Task: estimate the r2SCAN meta-GGA result for BaRh2SnAs (space group I4mm).
Answer: net magnetic moment 0.00 μB per formula unit

Q: What does r2SCAN+rVV10 give for cubic ReTeSe (space group F$\bar{4}$3m, #216)?
A: The total magnetic moment is 0.00 μB per formula unit.

Q: What does r2SCAN+U give for orthorhombic KMnF$_{3}$ (space group Cmcm, #63)?
A: The magnetic moment is 0.00 μB per formula unit.

Task: estimate the rev-vdW-DF2 result for hexagonal WReSe$_{4}$ (space group P$\bar{6}$m2, #187).
Answer: net magnetic moment per formula unit 0.43 μB

Q: What does r2SCAN+U give for CsNiO2F (space group Ama2)?
A: The total spin moment per formula unit is 0.00 μB.

Q: What does r2SCAN meta-GGA give for orthorhombic Rh$_{2}$Sn$_{6}$Ge (space group Pmmn, #59)?
A: The total magnetic moment per formula unit is 0.00 μB.

Task: estimate the r2SCAN meta-GGA result for tetragonal Pd$_{3}$ZnIn$_{2}$ (space group P4/mmm, #123).
Answer: net moment 0.00 μB per formula unit

Q: What does r2SCAN+rVV10 give for monoclinic KHS (space group P2$_{1}$/m, #11)?
A: The magnetic moment is 0.00 μB/formula unit.